Computed values

compound  symmetry  system  theory  remark  result  experiment
(10-1) Cs2KRhC6N6 surface  P21/c, no. 14  terminated by N over CN and CN, from the bulk band edges  DFT-HSE06  -  CBM depth below vacuum 1.55 eV  -
PtBaF  R-3m, no. 166  -  r2SCAN shifted to the HSE06 gap  -  theoretical absorption onset relative to the band gap 0.79 eV; direct absorption edge (α = 10 μm⁻¹) 1.69 eV; theoretical maximum power conversion efficiency of a 0.5 μm thick solar cell from direct absorption 11.7 %  -
Zr3Fe8Ga  R3m  -  DFT-r2SCAN  -  average Bader charge of Zr 1.38 e; average Bader charge of Fe -0.49 e; average Bader charge of Ga -0.18 e  -
melt-quenched amorphous Ge5Se95  -  -  r2SCAN with HSE06's shift  a learned potential made the glass; this method failed a lab check: Tauc gap, between like materials  theoretical optical band gap (Tauc) 1.507 eV  -
Ag4YLa3Te8  P1, no. 1  -  MACE-MPA-0+D3(BJ) (machine-learned potential)  -  V/N 30.6 A^3/atom  -
SrP4  P21/c  -  OFR2  doubtful: it includes the strain energy of another functional's geometry  formation enthalpy -0.52 eV/atom  -
FeCu2F6  P-1, no. 2  -  r2SCAN+U  -  crystal density 3.89 g cm⁻³; formation energy with respect to competing phases 76 meV per atom; D(E_F) 0.13 per eV per atom  -
anti-CdI2-type Ti2O  P-3m1  +3% shear strain between [11-20] and [1-100]  HSE12s  -  lowest optical-branch frequency at the BZ center (negative for an imaginary mode) 182.5 1/cm  -
BeYbH4  C2/c, no. 15  -  DFT-r2SCAN  -  first-neighbor distance r(Be–H) 1.40 Å; first-neighbor distance r(Yb–H) 2.18 Å  -
Be2Si2As3P  C2  -  DFT-r2SCAN  signs depend on the cell's orientation  electronic contribution to the Pockels coefficient r41 0.78 pm/V; electronic contribution to the Pockels coefficient r61 -0.92 pm/V; electronic contribution to the Pockels coefficient r12 -0.90 pm/V; electronic contribution to the Pockels coefficient r63 0.76 pm/V; electronic contribution to the Pockels coefficient r52 0.76 pm/V; electronic contribution to the Pockels coefficient r43 0.75 pm/V  -
PtCo6Fe  C2/m, no. 12  -  DFT-r2SCAN  -  elastic constant C11 304 GPa; elastic constant C12 176 GPa; elastic constant C13 124 GPa; elastic constant C22 251 GPa; elastic constant C23 182 GPa; elastic constant C33 308 GPa  -
Cs2Te  Pnma, no. 62  -  r2SCAN+rVV10  -  m_e*[001] 0.29 mₑ; conduction-band effective mass along b 0.29 mₑ; m_e*[100] 0.39 mₑ  -
LaCu4Zn2  Pnma  -  r2SCAN+rVV10  -  theoretical bandgap 0.00 eV  -
PaCsTeO6  Imma, no. 74  -  DFT-r2SCAN  -  convex hull distance ΔE_hull 0.0 meV per atom; cohesive energy 5.34 eV/atom; crystal density 6.09 g cm⁻³; ΔE_f with SOC -2.411 eV/atom  -
Pt2Pd4Mg  C2/m, no. 12  -  DFT-r2SCAN  -  Fermi-level DOS projected onto Pd 4d orbitals (per eV per Pd atom) 1.08; Fermi-level DOS projected onto Pt 5d orbitals (per eV per Pt atom) 1.29  -
PtV2C  R-3m, no. 166  -  DFT-r2SCAN  -  V/N 11.7 A^3/atom  -
Li3PS4  Pmn21, no. 31  gap: G0W0, wavelength: 193, period: 100, width: 30, height: 150  r2SCAN+rVV10 with the gap of G0W0 from r2SCAN, with independent particles  -  n_film(193 nm) 2.83; extinction coefficient κ of the film at a wavelength of 193 nm 0.38  -
Ni7GeSb2P2  I4/mmm, no. 139  -  DFT-r2SCAN  -  first-neighbor distance r(Ni–P) 2.18 Å; first-neighbor distance r(Ni–Ge) 2.52 Å; d_NN(Ni–Ni) 2.52 Å; first-neighbor distance r(Ni–Sb) 2.57 Å  -
Ga2Rh2CoMnTi2  P-4m2, no. 115  -  DFT-r2SCAN  -  V_zz at the Ga nucleus -0.86 ×10²¹ V/m²; electric field gradient asymmetry η at the gallium nucleus 0.08; magnitude of C_Q(Ga) 3.57 MHz; Ga NQR frequency ν_NQR (highest line) 1.79 MHz  -
FeCo2  C2/c, no. 15  -  DFT-PBEsol  -  formation enthalpy 0.06 eV/atom  -
Cr2InKO8  R-3, no. 148  -  DFT-r2SCAN  -  convex hull distance ΔE_hull 0.0 meV per atom; cohesive energy 4.67 eV/atom; crystal density 3.73 g cm⁻³  -
Pb2BaCs3F9  P-3m1, no. 164  -  DFT-r2SCAN  -  formation enthalpy -2.98 eV/atom  -
KLiZnSe2  I-4m2  -  DFT-HSE06  -  theoretical smallest direct gap 2.92 eV; theoretical E_g (with SOC) 2.79 eV  -
melt-quenched amorphous 55.1SiO2-36.8SrO-8.1Al2O3 (mol%)  -  -  r2SCAN+rVV10  a learned potential made the glass  average Z*(Al) 2.63 e; average Z*(O) -1.75 e; average Z*(Si) 3.04 e; average Z*(Sr) 2.42 e  -
InGaZnO4  P2/m  Al on Zn's site next to N on O's site, an ordered alloy  DFT-HSE06  Al_Zn–N_O(+5) has rearranged away from the named sites; Al_Zn–N_O(+5) may not be converged; the host may rearrange around Al_Zn–N_O(+5)  M_tot (q = +5) 1 Bohr magnetons  -
full-Heusler GaVFe2  -  -  DFT-r2SCAN  -  B_0 159 GPa  -
Ti5O7N2  C2/m, no. 12  -  DFT-r2SCAN  no self-trapped carrier was found  electron self-trapping energy 0.00 eV  -
PtMn  P4/mmm, no. 123  for T = 600 K  DFT-r2SCAN  metallic, and in good metals electrons carry most of the heat; by PBEsol, their part is 67 W/(m K) at 300 K; the lattice part leaves out scattering by electrons, so may be too high  lattice thermal conductivity 5.1 W/(m·K); lattice contribution to thermal conductivity in the isotopically pure limit 5.1 W/(m·K); κ_lat (grain size 100 nm) 3.8 W/(m·K); lattice heat diffusivity 1.8 mm²/s; volumetric specific heat at constant volume 2.78 MJ/(m³ K); mode-heat-capacity-weighted average anharmonic linewidth as a percentage of frequency 2.2  -
AuScBa  P4/nmm, no. 129  -  DFT-r2SCAN  -  magnitude of C_Q(Sc) 11.6 MHz; Sc NQR frequency ν_NQR (highest line) 2.49 MHz  -
ZrAsSe  Immm, no. 71  -  DFT-r2SCAN  -  E_F-referenced center of mass of the occupied Se 4p partial DOS -3.02 eV  -
Na2H2P2O7·6H2O  C2/c  -  DFT-HSE06  -  theoretical smallest direct gap 7.32 eV; theoretical E_g (with SOC) 7.32 eV  -
wurtzite CdS  P63mc, no. 186  -  r2SCAN+D3  of the electrons alone, at long wavelengths  refr. index 2.32; birefringence 0.0144  refractive index 2.34 (single crystal, typical approximate value), size of the birefringence 0.017 (single crystal, at 1400 nm)